First-principles data

At the r²SCAN+rVV10 level, AgIn5Te8 (#111) (remark: without LO-TO splitting) shows a highest Γ-point phonon frequency of 191 cm^-1.